monoclinic Al$_3$GaBP$_5$ in Cm, no. 8, -2% uniaxial deformation along [001]
functional: PET-OMat-S+D3(BJ) (machine-learned potential)
volume: 18.1 Å³ per atom

MgCd3ZnS3Se2 in Cm, Cm order with 37% unlike pairs
functional: r2SCAN
volume: 24.9 Å³ per atom

rhombohedral Ge$_3$Sn$_6$C in R3m, no. 160
functional: PBEsol
volume: 27.2 Å³ per atom

hexagonal CeNiBiH$_2$ in P6$_3$/mmc, no. 194
functional: r2SCAN
volume: 15.1 Å³ per atom

Zn4Se3SF4 in P1
functional: r2SCAN
volume: 20.7 Å³ per atom

triclinic FeSn(BO$_3$)$_2$ in P$\bar{1}$, no. 2
functional: r2SCAN+U
volume: 9.9 Å³ per atom

orthorhombic K$_2$SrIn$_7$ in Cmcm, no. 63
functional: r2SCAN
volume: 30.2 Å³ per atom

cubic Ca$_2$ZnGa in Fm$\bar{3}$m, no. 225
functional: r2SCAN
volume: 24.3 Å³ per atom

monoclinic Pt$_2$GaGeSe$_8$ in P2/m, no. 10
functional: r2SCAN
volume: 21.9 Å³ per atom

orthorhombic ZrRhPdAu in Pmmm, no. 47, +0.8% uniaxial deformation along [010]
functional: r2SCAN
volume: 16.3 Å³ per atom

La3NiPd in C2/m
functional: r2SCAN
volume: 27.3 Å³ per atom

tetragonal BaHgAsH in P4/nmm, no. 129, -1.5% biaxial strain parallel to (001)
functional: HSE06
remark: doubtful: it relaxed to a cell whose proportions differ from the given one's by over 8%
volume: 22.9 Å³ per atom